When belovite-type NaSr3Gd(PO4)3F (300 K) is calculated with r²SCAN, the a-axis κ_ph within one 100 nm crystallite is 1.2 W/(m K), the grain-interior phonon thermal conductivity parallel to b at 100 nm grain size is 1.2 W/(m K) and the lattice thermal conductivity along the c axis within a single 100 nm grain is 1.3 W/(m K). When orthorhombic Y3NS3 in Pnma, No. 62 (600 K) is calculated with r²SCAN, the a-axis κ_ph within one 100 nm crystallite is 1.0 W/(m K), the grain-interior phonon thermal conductivity parallel to b at 100 nm grain size is 2.5 W/(m K) and the lattice thermal conductivity along the c axis within a single 100 nm grain is 0.90 W/(m K). When trigonal ZnPtIrO6 in P-31c, No. 163 (300 K) is calculated with r²SCAN, the a-axis κ_ph within one 100 nm crystallite is 5.4 W/(m K), the grain-interior phonon thermal conductivity parallel to b at 100 nm grain size is 5.4 W/(m K) and the lattice thermal conductivity along the c axis within a single 100 nm grain is 2.6 W/(m K). We ran r²SCAN+rVV10 on Rb2Th2S5 in Cmce (at 600 K) and found that its a-axis κ_ph within one 100 nm crystallite is 0.44 W/(m K), its grain-interior phonon thermal conductivity parallel to b at 100 nm grain size is 0.94 W/(m K) and its lattice thermal conductivity along the c axis within a single 100 nm grain is 1.0 W/(m K). When ZrNCl in R-3m (at 600 K) is calculated with r²SCAN+rVV10, the a-axis κ_ph within one 100 nm crystallite is 7.5 W/(m K), the grain-interior phonon thermal conductivity parallel to b at 100 nm grain size is 7.5 W/(m K) and the lattice thermal conductivity along the c axis within a single 100 nm grain is 0.58 W/(m K). We ran r²SCAN+rVV10 on tetragonal ThOTe in P4/nmm, No. 129 (300 K) and found that its a-axis κ_ph within one 100 nm crystallite is 5.0 W/(m K), its grain-interior phonon thermal conductivity parallel to b at 100 nm grain size is 5.0 W/(m K) and its lattice thermal conductivity along the c axis within a single 100 nm grain is 1.8 W/(m K). We ran r²SCAN+rVV10 on Ba2Ag2NpS5 in C2/m (at 300 K) and found that its a-axis κ_ph within one 100 nm crystallite is 0.97 W/(m K), its grain-interior phonon thermal conductivity parallel to b at 100 nm grain size is 1.8 W/(m K) and its lattice thermal conductivity along the c axis within a single 100 nm grain is 0.72 W/(m K). We ran r²SCAN on monoclinic Cu2WO5 in C2/m, No. 12 (300 K) and found that its a-axis κ_ph within one 100 nm crystallite is 1.5 W/(m K), its grain-interior phonon thermal conductivity parallel to b at 100 nm grain size is 1.0 W/(m K) and its lattice thermal conductivity along the c axis within a single 100 nm grain is 1.1 W/(m K). When monoclinic SrGe3S4 in Pm, No. 6 (300 K) is calculated with r²SCAN, the a-axis κ_ph within one 100 nm crystallite is 1.0 W/(m K), the grain-interior phonon thermal conductivity parallel to b at 100 nm grain size is 2.7 W/(m K) and the lattice thermal conductivity along the c axis within a single 100 nm grain is 0.91 W/(m K). We ran r²SCAN on orthorhombic BaTe2O6 in Cmcm, No. 63 (300 K) and found that its a-axis κ_ph within one 100 nm crystallite is 2.4 W/(m K), its grain-interior phonon thermal conductivity parallel to b at 100 nm grain size is 0.55 W/(m K) and its lattice thermal conductivity along the c axis within a single 100 nm grain is 2.0 W/(m K). When Dy3NiAlS7 in P63 (at 600 K) is calculated with r²SCAN, the a-axis κ_ph within one 100 nm crystallite is 0.73 W/(m K), the grain-interior phonon thermal conductivity parallel to b at 100 nm grain size is 0.73 W/(m K) and the lattice thermal conductivity along the c axis within a single 100 nm grain is 1.0 W/(m K). We ran r²SCAN+U on mullite-type NdMn2O5 (300 K) and found that its a-axis κ_ph within one 100 nm crystallite is 4.7 W/(m K), its grain-interior phonon thermal conductivity parallel to b at 100 nm grain size is 6.5 W/(m K) and its lattice thermal conductivity along the c axis within a single 100 nm grain is 8.1 W/(m K).